According to r²SCAN, a neutral nitrogen vacancy in N₂NiTh (space group #123) has a net magnetic moment of the vacancy supercell relative to the pristine supercell of 0.00 μB. At the r²SCAN level, Bi₄CsHf₃Tl (space group #191) (no spin) shows a volume per atom of 34 Å3/atom. At the r²SCAN level, cubic O₃SrTi (space group #221) shows a mass density of 5.11 g/cm^3, an E_hull (compound itself excluded from the hull) of -46 meV atom⁻¹ and an E_coh of 6.45 eV/atom. In experiments on it, the density is 5.12 g/cm³ (perovskite, from unit-cell volume). According to PBEsol, AlB2-type B₂Y (space group #191) (+1% uniaxial strain along [11-20]) has a resistivity ρ at 300 K of 13 μΩ cm. Experimentally, unstrained B2Y (P6/mmm) has a resistivity of 39 μΩ cm (298 K).